- monoclinic ReHf2S3Se3 (Cm, no. 8), -0.5% biaxial strain in the (001) plane: r2SCAN+D3(BJ)-ATM density of states N(E) averaged over approximately E_F ± 0.2 eV 0.173 states/eV per atom
- monoclinic TaPCl (Cm, no. 8), +2% biaxial strain in the (001) plane, other dimensions held: DFT (LDA) density of states N(E) averaged over approximately E_F ± 0.2 eV 0.283 states/eV per atom